Simulation summary

formula & symmetry & functional & remark & net magnetic moment [μB/formula unit] \\
\hline
LuNi₅ & No. 191 & PBE & - & 1.64 \\
Th₂Se₃S & No. 189 & r2SCAN+rVV10 & - & 0.00 \\
CuCoPtPd & Pmmm & PBEsol & another spin order may be lower & 2.62 \\
TiCo & Pm-3m & PBE & doubtful & 0.83 \\
ZrCu₂Zn₃P₄ & No. 10 & r2SCAN & - & 0.00 \\
MgHf₄Nb₆Pb₄C₈ & No. 10 & r2SCAN & - & 0.00 \\
Ag₈Cd₁₅Al₈TaO₃₂ & No. 82 & r2SCAN & - & 0.00 \\
Zr₉C & No. 7 & r2SCAN & - & 0.00 \\
ZnSO₄ & No. 82 & r2SCAN & - & 0.00 \\
cubic Laves phase HfMo₂ & - & PBEsol & - & 0.00 \\
LiCoBr₂F & No. 12 & r2SCAN+U & the magnetic order is undecided & 0.37 \\
AmI₃ & No. 176 & HSE06 & another spin order may be lower & 6.0 \\
La₂Zn₃Ga₆ & No. 189 & r2SCAN & - & 0.00 \\
Zn₅NiO₆ & No. 12 & PBEsol & another spin order may be lower & 2.00 \\
YAg₂ & No. 139 & r2SCAN & - & 0.00 \\
LaRuVSi₂ & No. 119 & r2SCAN+SOC & another spin order may be lower & 0.83 \\
GeSb₂Te₄ & No. 160 & r2SCAN+rVV10 & - & 0.00 \\
CoAu2In3 & P3m1 & r2SCAN & another spin order may be lower & 1.59 \\
NiCoO₂ & No. 166 & r2SCAN & - & 1.0 \\
NiW₂O₆ & No. 1 & r2SCAN+U & - & 0.00 \\
Ga₂Ti₆O₁₃ & No. 12 & r2SCAN & - & 0.00 \\
Y₃MoN₅ & No. 11 & r2SCAN & - & 0.00 \\
AgAlP₂Se₆ & No. 13 & r2SCAN+rVV10 & - & 0.00 \\
spinel CdCr₂Se₄ & No. 227 & PBE+D3 & D3 may have made this false & 6.00 \\